First-principles data

According to HSE, a Ga<sub>Ta</sub> center in glassy O<sub>71.43</sub>Ta<sub>28.57</sub> (remark: this method missed its lab check; a learned potential made the glass) has a standard deviation of the vertical -1 → -2 trap level above the valence band edge, taken over sites of 0.24 eV.

At the r2SCAN+rVV10 level, rubidium thallium rhodium bromide (RbTl<sub>2</sub>RhBr<sub>6</sub>) [P2<sub>1</sub>/c] shows a minimum rhodium–bromine bond distance d<sub>min</sub> of 2.49 Å, a minimum thallium–bromine bond distance d<sub>min</sub> of 3.21 Å and a minimum rubidium–bromine bond distance d<sub>min</sub> of 3.32 Å.

At the r²SCAN level, intermetallic Sr<sub>4</sub>AgAu<sub>3</sub> [Pmm2] shows a λ<sub>dip</sub> (reflectance) of 510 nm and a reflectance at the dip of 39 %.

According to r²SCAN, lithium strontium niobium nitride (Li<sub>3</sub>Sr<sub>2</sub>NbN<sub>4</sub>) [Pnnm] has a shear modulus of 54.2 GPa, a Young's modulus of 136 GPa, a Poisson's ratio ν of 0.25, a theoretical density of 4.22 g/cm^3, a bulk modulus B of 91.4 GPa and a universal anisotropic index of 0.13.

At the PET-MAD-S 1.6 (machine-learned potential) level, Hf3TiBi2As2 [P-6m2] shows a compression modulus of 105 GPa.

At the r2SCAN+rVV10 level, the (011) surface of praseodymium ytterbium selenide (PrYbSe<sub>3</sub>) [Cmcm] (outermost layer Se, subsurface Se, Se and Pr<sub>2</sub>Yb<sub>2</sub>) shows a mean in-plane tensile surface stress of 1.1 N/m.

At the HSE level, Cs<sub>2</sub>OsBr<sub>2</sub>F<sub>4</sub> [Fmmm] shows a calculated minimum direct band gap of 1.99 eV.

At the r2SCAN with HSE06 band edges level, a Cu<sub>i</sub> center in Ca<sub>4</sub>(CN<sub>2</sub>)N<sub>2</sub> [Pnma] (in the growth regime where the defect forms most readily) (remark: further charges may be stable) shows an energy of defect formation with the Fermi level at the gap centre of 2.30 eV.

At the r²SCAN level, calcium metaphosphate [C2/c] shows an energy above hull (E<sub>hull</sub>) of 15 meV per atom, a crystal binding energy relative to isolated atoms of 5.58 eV per atom and a theoretical density of 2.71 g/cm^3. In experiments on CaP2O6 (phase not stated), the density is 2.82 g/cm³ (298 K).

According to r2SCAN+rVV10 shifted to the HSE06 gap, C<sub>14</sub>H<sub>17</sub>FO<sub>4</sub> [P-1] has a static refractive index n(0) of 1.67, a high-frequency relative permittivity of 2.80, an index of refraction at 589 nm of 1.70, a birefringence Δn at long wavelengths of 0.213, a birefringence (λ = 589 nm) of 0.235 and an Abbe number (ν<sub>d</sub>) of 35.

At the r2SCAN+rVV10 shifted to the HSE06 gap level, 2H-niobium disulfide shows a calculated offset of the absorption onset above the band gap of 0.10 eV, an E<sub>onset</sub> (direct absorption, α = 10/μm) of 0.66 eV, an absorption coefficient at 589 nm from direct transitions of 13 per μm and an ideal solar conversion efficiency of a 0.5 micron thick PV cell without phonon-assisted absorption of 15.2 %.

According to r²SCAN, the 193Ir Mössbauer resonance in intermetallic CoIr [I4<sub>1</sub>/amd] has an Ir isomer shift relative to Ir metal of 0.75 mm/s.

At the r²SCAN level, intermetallic LaMgNiAl [Amm2] shows a stiffness matrix element C<sub>44</sub> of 36.7 GPa, a stiffness matrix element C<sub>55</sub> of 40.6 GPa and a stiffness matrix element C<sub>66</sub> of 63.3 GPa.

According to r2SCAN+rVV10, C8H6CrO4 [P-1] has a conduction-band density-of-states effective mass of 15 m0, a conduction-band effective DOS at 300 K of 1.5e+21 cm^-3, a ΔE to next CB of 0.01 eV, a valence-band hole effective mass of 49 m0, a hole density-of-states effective mass of 23 m0 and a N<sub>V</sub> (300 K) of 2.8e+21 cm^-3.

At the r²SCAN level, intermetallic Ba<sub>2</sub>PtZn [Amm2] shows an average partial charge on barium by Bader partitioning of 1.09 e, an average partial charge on platinum by Bader partitioning of -1.63 e and an average partial charge on zinc by Bader partitioning of -0.56 e.

At the HSE06 + spin-orbit coupling level, electrons in Y3AsO7 [Cmcm] shows a Seebeck coefficient S at T = 600 K and doping concentration 1e+18 cm⁻³ of -534 μV/K, a Seebeck coefficient S at T = 600 K and doping concentration 1e+19 cm⁻³ of -337 μV/K, a Seebeck coefficient S at T = 600 K and doping concentration 1e+20 cm⁻³ of -156 μV/K and a Seebeck coefficient S at T = 600 K and doping concentration 1e+21 cm⁻³ of -48 μV/K.

At the r2SCAN+rVV10 level, Ba<sub>2</sub>Ag<sub>2</sub>TeSe<sub>2</sub> [C2/m] shows an energy offset between the first and second valence bands of 0.01 eV.

At the PET-MAD-S 1.6 (machine-learned potential) level, Sr<sub>4</sub>Ag<sub>4</sub>AsPBi<sub>2</sub> [P3m1] shows a volume of 27 Å3/atom.

At the G0W0@r2SCAN (with r2SCAN's spin-orbit coupling added) level, scandium niobate [Cmmm] shows a calculated lowest direct energy gap at the G0W0 level including spin–orbit interaction of 3.91 eV and a lowest direct bandgap relative to the fundamental bandgap (one-shot GW with spin-orbit interaction) of 0.07 eV.

According to r²SCAN, La3Ag6In5 [Immm] has a ratio of absorption cross-section to particle volume for a small sphere suspended in water at wavelengths of 400 to 700 nm of 21 μm²/μm³ and a ratio of absorption cross-section to particle volume for a small sphere suspended in water at wavelengths of 700 to 1350 nm of 5.7 μm²/μm³.

According to r²SCAN, barium copper sulfur fluoride [P4/nmm] has a magnetic moment per atom of 0.0 Bohr magnetons per atom.

According to HSE, CaMnSi<sub>2</sub>O<sub>6</sub> [R-3] (uniaxially strained by -3% along [11-20], zero transverse strain) has a calculated band gap of 3.2 eV.

According to rSCAN, hcp Rh [P63/mmc] has a density of states within about 0.2 eV of the Fermi energy of 1.625 states/eV per atom and an average Fermi velocity of 4.157 10⁵ m/s.

According to r2SCAN+D3(BJ), Sn<sub>2</sub>SiS<sub>2</sub>Se<sub>4</sub> [P3m1] has an electron band mass of 0.50 m0.